Q: What does GGA-PBEsol give for Ta2MoN3 (space group #143)?
A: The unit cell volume (Z = 2) is 132.1 Å³.

Q: What does N12 give for ZrRu2In (space group #65)?
A: The unit cell volume is 133.3 Å³ and the number of atoms in the cell is 8.

Q: What does DFT-LDA give for Sr6PtAg (space group #38)?
A: The unit cell volume is 565.2 Å³ and the number of atoms in the cell is 16.

Task: estimate the r²SCAN result for PbMg15Te16 (space group #217).
Answer: unit cell volume (Z = 2) 2211 Å³ and volume per atom 34.55 Å³